Simulation summary

AlB₂N₂Sb [Cm]; rVV10; avg. NN distance at the Sb site (2 neighbors): 2.254 Å
rutile tin dioxide [P4₂/mnm], -1.5% biaxial strain parallel to (001); r2SCAN+D3(BJ); energy relative to the unstrained structure: 6.269 meV/atom; avg. in-plane stress (+ = tension): -5.253 GPa
MoFe₂B₄ [Immm]; DFT-r2SCAN; largest atom-resolved magnetic moment: 1.92 μ_B; saturation magnetisation μ_0M_s: 0.00 T; absolute DOS spin polarization at EF: 0.0 %; energy advantage of parallel spin alignment over the best alternative arrangement: -86 meV per magnetic atom
LaHgAsO [P4/nmm]; DFT-PBE; mass per unit volume: 8.44 g cm⁻³; energy relative to competing phases: 48 meV/atom; atomization energy per atom: 4.26 eV per atom
calcium fluoride [Fm3̄m]; DFT-PBE; direction-averaged hole mass mh (harmonic mean): 2.039 mₑ
BaCdSi [P6̄m2]; DFT-r2SCAN; magnetic moment: 0.00 Bohr magnetons per atom
HfNb₂Sn [P4₂/mmc]; DFT-PBE; mean atomic volume: 19.8 Å3/atom
L12 scandium trialuminide; DFT-r2SCAN; N(E) within ~0.2 eV of EF: 0.288 states/eV per atom; mean carrier speed at the Fermi energy: 8.157 10⁵ m/s; orientationally averaged unscreened plasma frequency: 5.915 eV; orientation-averaged ρλ product: 13.23 10⁻¹⁶ Ω m²